r2SCAN meta-GGA gives CsKTcO4 in P21/m a field gradient Vzz (Cs) of -3.39 ×10²¹ V/m², a field gradient's asymmetry (Cs) of 0.04, a quadrupole coupling size (Cs) of 0.281 MHz, a highest NQR line (Cs) of 0.060 MHz, a field gradient Vzz (K) of -0.91 ×10²¹ V/m² and a field gradient's asymmetry (K) of 0.44. r2SCAN meta-GGA predicts that Mg2RhSi2 in P4/mbm has a field gradient Vzz (Si) of 3.25 ×10²¹ V/m² and a field gradient's asymmetry (Si) of 0.74. r2SCAN meta-GGA predicts that Fe2SbS3 in Pm has a field gradient Vzz (Sb) of -29.8 ×10²¹ V/m², a field gradient's asymmetry (Sb) of 0.90, a quadrupole coupling size (Sb) of 391 MHz and a highest NQR line (Sb) of 105 MHz. r2SCAN+rVV10 gives V2Se3S in P-6m2 a field gradient Vzz (S) of -5.18 ×10²¹ V/m², a field gradient's asymmetry (S) of 0.00, a quadrupole coupling size (S) of 8.69 MHz and a highest NQR line (S) of 4.35 MHz. r2SCAN+U predicts that LaMoF6 in C2/m has a field gradient Vzz (La) of 20.2 ×10²¹ V/m², a field gradient's asymmetry (La) of 0.26, a quadrupole coupling size (La) of 100 MHz, a highest NQR line (La) of 21.4 MHz, a field gradient Vzz (Mo) of -7.13 ×10²¹ V/m² and a field gradient's asymmetry (Mo) of 0.55. r2SCAN meta-GGA predicts that La2Cu4AuSi3 in P-4m2 has a field gradient Vzz (La) of -3.64 ×10²¹ V/m², a field gradient's asymmetry (La) of 0.76, a quadrupole coupling size (La) of 18.1 MHz and a highest NQR line (La) of 3.64 MHz. r2SCAN meta-GGA gives Zr2NbPt in P4/mmm a field gradient Vzz (Zr) of 2.80 ×10²¹ V/m², a field gradient's asymmetry (Zr) of 0.90, a quadrupole coupling size (Zr) of 11.9 MHz, a highest NQR line (Zr) of 3.21 MHz, a field gradient Vzz (Nb) of -5.94 ×10²¹ V/m² and a field gradient's asymmetry (Nb) of 0.00. r2SCAN meta-GGA predicts that Ba8SrAu5 in C2/m has a field gradient Vzz (Sr) of -0.90 ×10²¹ V/m², a field gradient's asymmetry (Sr) of 0.20 and a quadrupole coupling size (Sr) of 6.61 MHz.